First-principles data

When a (112)-oriented surface of intermetallic Ti3VMo (space group #11) is calculated with DFT (r2SCAN), the E_surf is 2.16 J m⁻².

We ran DFT-LDA on a (100)-oriented surface of cesium copper tribromide (space group #139) (11.0 Å film) and found that its E_surf is 0.33 J m⁻².